tetragonal Al$_2$AsN (space group #115) by PET-OMat-S (machine-learned potential) => unit cell volume (Z = 1) 63.98 Å³
SrNbNO2 (space group P4mm) by MACE-MPA-0 (machine-learned potential) (remark: doubtful: it relaxed to a cell whose proportions differ from the given one's by over 8%) => unit cell volume 70.29 Å³, number of atoms in the cell 5